Simulation summary

Q: What does r2SCAN give for MgRh$_2$Ge (Fm$\bar{3}$m)?
A: The unscreened plasma frequency ω$_p$ from the r²SCAN functional is 4.40 eV, the line resistivity at 8 nm linewidth and 300 K (square cross-section, r2SCAN) is 45.0 micro-ohm cm, the ρ$_{ph}$(77 K) from Ziman's resistivity formula is 1.50 micro-ohm cm, the phonon-limited temperature coefficient of resistivity α (r2SCAN, 300 K) is 0.361 % per K, the electron transport lifetime τ$_{tr}$ at room temperature (Drude model, r2SCAN) is 26.2 fs and the ratio of the largest to the smallest principal resistivity calculated with r2SCAN is 1.

Q: What does r2SCAN give for NbReSi (P$\bar{6}$2m)?
A: The unscreened plasma frequency ω$_p$ from the r²SCAN functional is 2.83 eV, the line resistivity at 8 nm linewidth and 300 K (square cross-section, r2SCAN) is 71.0 micro-ohm cm, the phonon-limited resistivity at 77 K from the Ziman formula (r2SCAN) is 17.83 micro-ohm cm, the relative temperature coefficient of the electron-phonon resistivity, d(ln ρ)/dT, at room temperature is 0.37 % per K, the electron transport lifetime τ$_{tr}$ at room temperature (Drude model, r2SCAN) is 5.2 fs and the ratio of the largest to the smallest principal resistivity calculated with r2SCAN is 3.06.

Task: estimate the r2SCAN result for HfBe5 (P6/mmm).
Answer: unscreened plasma frequency ω$_p$ from the r²SCAN functional 3.84 eV, line resistivity at 8 nm linewidth and 300 K (square cross-section, r2SCAN) 50.8 micro-ohm cm, phonon-limited resistivity at 77 K from the Ziman formula (r2SCAN) 3.31 micro-ohm cm, phonon-limited temperature coefficient of resistivity α (r2SCAN, 300 K) 0.44 % per K, electron mean free time in the Drude model at room temperature 12.4 fs and ratio of the largest to the smallest principal resistivity calculated with r2SCAN 1.01

Task: estimate the r2SCAN result for Ba$_2$Al$_2$I (P6$_3$/mmc).
Answer: unscreened plasma frequency ω$_p$ from the r²SCAN functional 2.08 eV, line resistivity at 8 nm linewidth and 300 K (square cross-section, r2SCAN) 102.4 micro-ohm cm, phonon-limited resistivity at 77 K from the Ziman formula (r2SCAN) 17.62 micro-ohm cm, relative temperature coefficient of the electron-phonon resistivity, d(ln ρ)/dT, at room temperature 0.36 % per K, electron transport lifetime τ$_{tr}$ at room temperature (Drude model, r2SCAN) 11.5 fs and ratio of the largest to the smallest principal resistivity calculated with r2SCAN 3.93

Q: What does r2SCAN give for Pt$_2$SnSb (P$\bar{6}$m2)?
A: The unscreened plasma frequency ω$_p$ from the r²SCAN functional is 6.28 eV, the line resistivity at 8 nm linewidth and 300 K (square cross-section, r2SCAN) is 24.0 micro-ohm cm, the phonon-limited resistivity at 77 K from the Ziman formula (r2SCAN) is 3.20 micro-ohm cm, the phonon-limited temperature coefficient of resistivity α (r2SCAN, 300 K) is 0.343 % per K, the electron transport lifetime τ$_{tr}$ at room temperature (Drude model, r2SCAN) is 8.3 fs and the resistivity anisotropy ρ$_{max}$/ρ$_{min}$ is 2.10.